Calculated properties

Formula; Symmetry; Method; Result
Mg2RhP; Fm-3m; DFT (r2SCAN); "volume of the unit cell 247.4 Å³; number of atoms in the cell 16"
Li2BaSe2; I4/mmm; DFT-PBEsol; "volume of the unit cell (10 atoms) 222.8 Å³; volume per atom 22.28 Å³"
Mg4STe3; Amm2; hybrid DFT (HSE06); "volume of the unit cell 490.3 Å³; number of formula units Z 2; volume per atom 30.65 Å³"
CdHgTl2Cl2; P-4m2; DFT (LDA); "volume of the unit cell (6 atoms) 159.1 Å³; volume per atom 26.52 Å³"
MgLaCu2Sb2; P-3m1; MS0; volume of the unit cell (6 atoms) 126.2 Å³
NaCa3RhO6; R-3c; DFT (r2SCAN); "volume of the unit cell (hexagonal axes) 810.5 Å³; number of formula units Z 6"
TaNbVW9; Imm2; PET-MAD-S 1.6 (machine-learned potential); volume of the unit cell (24 atoms) 385.3 Å³
Na2TlAgF6; R3; DFT (r2SCAN); "volume of the unit cell (hexagonal axes, Z = 3) 448.2 Å³; volume per atom 14.94 Å³"
ZrMoCo4; F-43m; MS-PBEl; volume of the unit cell (Z = 4) 300.2 Å³
GaGeO3; P-31m; DFT (r2SCAN); "volume of the unit cell (Z = 2) 124.3 Å³; volume per atom 12.43 Å³"
RbNaDy2O4; P63mc; DFT (r2SCAN); "volume of the unit cell 248.3 Å³; number of atoms in the cell 16"
CrReNi8; P4/m; MACE-MPA-0 (machine-learned potential); volume of the unit cell (Z = 1) 114.1 Å³